Calculated properties

rock-salt tungsten carbide
functional: optB88-vdW
density of states within about 0.2 eV of the Fermi level: 0.555 states/eV per atom

dibarium silicide (space group Pnma, #62), Sr_Ba, Wyckoff position 4c at (0.15, 0.25, 0.58), growth conditions giving the defect its lowest formation energy
functional: r2SCAN with HSE06 band edges
formation energy with Fermi level at valence band top (charge 0): -0.04 eV

ZnWO₄(010)–Au(001) interface
functional: r2SCAN+rVV10 with HSE06 band edges
electron barrier: 1.12 eV

Pr₂SiO₄(CN₂) (space group P1̄, #2), (001) slab, ON termination above Pr
functional: DFT (r2SCAN)
surface energy: 0.68 J/m²

ordered Ta₀.₅Nb₀.₅C (space group P3̄m1, #164), at 8 gigapascals
functional: DFT (PBEsol)
remark: doubtful
density of states within about 0.2 eV of the Fermi level: 0.468 states/eV per atom

hexagonal AlB₂(101̄2) covered by cubic TiN(100)
functional: r2SCAN+rVV10
work of separation: 1.94 J/m²
shortest distance across: 1.53 Å
contact potential: -2.15 eV

CdHg2Zn2Se5 (space group I-4m2), (100) surface, 8.3 Å film
functional: HISS
surface electron affinity: 4.18 eV

barium yttrium lithium selenide (BaYLiSe₃) (space group P2₁/m, #11)
functional: DFT (PBEsol)
mean electron effective mass: 0.43 electron masses

rubidium platinum arsenide (Rb₄PtAs₂) (space group C2/m, #12)
functional: DFT (PBEsol)
density of states within about 0.4 eV of the Fermi level: 0.679 states/eV per atom

Mg-Ga-Sn compound Mg₄GaSn₃ (space group Pmm2, #25)
functional: DFT (r2SCAN)
interband ε2 (0.5 eV): 29
interband ε2 (0.75 eV): 18
interband ε2 (1 eV): 14
interband ε2 (1.25 eV): 18
interband ε2 (1.5 eV): 29
interband ε2 (2 eV): 31

NH4KI2 (space group I41/amd)
functional: r2SCAN shifted to the HSE06 gap + spin-orbit coupling
onset of direct absorption at 1 per μm: 4.43 eV
calculated onset above band gap: 0.02 eV
onset of direct absorption at 10 per μm: 5.48 eV
direct absorption at 589 nm: 0.00 per μm
efficiency of an ideal solar cell 0.5 μm thick by direct absorption: 0.0 %

K3H5P4O14 (space group C2/c)
functional: DFT (r2SCAN)
nearest neighbours (H–O): 1.01 Å
nearest neighbours (P–O): 1.48 Å
nearest neighbours (K–O): 2.67 Å

GeRuS (space group Pmn2₁, #31)
functional: DFT (r2SCAN)
electron mass (along b): 0.46 m_e
electron mass (along a): 0.92 m_e
electron mass (along c): 2.2 m_e

lanthanum bismuth oxide (La₃BiO₆) (space group R3̄, #148)
functional: r2SCAN+rVV10
work of adhesion to Al(111) by r2SCAN+rVV10: 1.17 J/m²
energy of the interface with Al(111) by r2SCAN+rVV10: 0.72 J/m²
wetting ratio with Al(111) by r2SCAN+rVV10: 0.534

NdZnSn (space group P63/mmc), (0001) surface, ending in Nd over Zn
functional: DFT (r2SCAN)
work function: 3.03 eV

Ta-Pt-Al compound TaPt₈Al₂ (space group C2/m, #12)
functional: DFT (r2SCAN)
nearest neighbours (Pt–Al): 2.55 Å
nearest neighbours (Ta–Pt): 2.69 Å

barium yttrium sulfide (Ba₂YS₃) (space group C2/m, #12)
functional: r2SCAN+rVV10
remark: without LO-TO splitting
highest zone-center phonon frequency: 264 cm⁻¹

antimony(III) oxyfluoride (space group P2₁/c, #14)
functional: r2SCAN+rVV10
electrons per atom (filled shells, F 2p): 5.6
band centre from the valence band top (filled shells, F 2p): -4.08 eV

RbBSe₃ (space group P2₁/c, #14), S_Se, 4e site (0.04, 0.69, 0.86)
functional: r2SCAN+rVV10 with HSE06 band edges
remark: further charges may be stable
unpaired electrons (charge +1): 1
unpaired electrons (charge 0): 0.00

pyrite-type NiAs2 (space group Pa-3), electrons
functional: HSE06 + spin-orbit coupling
Seebeck coefficient at 300 K (doping 1e+18 per cm³): 32 μV/K
Seebeck coefficient at 300 K (doping 1e+19 per cm³): 32 μV/K
Seebeck coefficient at 300 K (doping 1e+20 per cm³): 32 μV/K
Seebeck coefficient at 300 K (doping 1e+21 per cm³): 8 μV/K

hafnium aluminum nitride (Hf₆Al₆N) (space group Fd3̄m, #227)
functional: DFT (r2SCAN)
shear modulus: 96.3 GPa
Young's modulus: 234 GPa
Poisson ratio: 0.21
density: 9.30 g/cm³
hydrostatic bulk modulus: 137 GPa
universal anisotropy index: 0.05

CaAl12O19 (space group P63/mmc), (10-13) surface
functional: r2SCAN+rVV10
remark: may be polar
surface energy: 2.58 J/m²

Sb₂O(SO₄)₂ (space group P4₁2₁2, #92)
functional: HSE06, of the electrons alone, at long wavelengths
birefringence: 0.091
refractive index: 1.702

Nd(SH)2Cl (space group P21/m)
functional: DFT (r2SCAN)
remark: 4f levels left out
energy above hull: 0.0 meV/atom
density: 3.61 g/cm³